hybrid DFT (HSE06) gives the O vacancy in KCa4B3O9 (Ama2, No. 40) (4b position, fractional coordinates 0.25, 0.03, 0.59) a (+2/0) charge transition level above the VBM of 3.86 eV, a (+2/0) charge transition level below the CBM of 2.63 eV, a (0/-1) charge transition level above the VBM of 5.96 eV, a (0/-1) charge transition level below the CBM of 0.52 eV, a (-1/-2) charge transition level above the VBM of 6.14 eV and a (-1/-2) charge transition level below the CBM of 0.34 eV. r2SCAN+rVV10 with HSE06 band edges predicts that a Te self-interstitial in wurtzite magnesium telluride (P63mc, No. 186) has a (+2/+1) charge transition level above the VBM of 0.41 eV, a (+2/+1) charge transition level below the CBM of 2.97 eV, a (+1/0) charge transition level above the VBM of 0.60 eV, a (+1/0) charge transition level below the CBM of 2.77 eV, a (0/-2) charge transition level above the VBM of 2.37 eV and a (0/-2) charge transition level below the CBM of 1.00 eV.